- Na2CeO3 (C2/c): r2SCAN conventional cell volume 683.0 Å³, number of formula units Z 8
- Ra2AmWO6 (Fm-3m, #225): r²SCAN+U conventional cell volume 644.8 Å³, number of formula units Z 4
- zinc-blende ScN (F-43m, #216): r2SCAN conventional cell volume 115.6 Å³, number of atoms in the cell 8, volume per atom 14.46 Å³
- YRu2AlC (Cmcm, #63): r2SCAN conventional cell volume 312.4 Å³, number of atoms in the cell 20